With PBEsol, we obtain for Sr2RuMnO6 [No. 127] (remark: doubtful) a unit cell volume of 227.4 Å³, a number of formula units Z of 2 and a volume per atom of 11.37 Å³.
Calculations on ZrTiZn [No. 129] with r²SCAN+SOC yield a unit cell volume (6 atoms) of 108.9 Å³ and a volume per atom of 18.14 Å³.
Calculations on Ge3S2Se [P4/mmm] with PBEsol yield a unit cell volume (12 atoms) of 238.6 Å³ and a volume per atom of 19.88 Å³.
Calculations on α-germanium monotelluride [No. 160] with LDA yield a unit cell volume (hexagonal axes) of 151.9 Å³ and a number of formula units Z of 3.